ErNiSi3 (Cmmm, no. 65) by r2SCAN => ε″ (interband, 3 eV) 17, ε″ (interband, 5 eV) 12